Calculated properties

perturbation theory (r2SCAN) run on Ba2N2Zn in I4/mmm finished: high-frequency dielectric constant used as input to AMSET = 6.4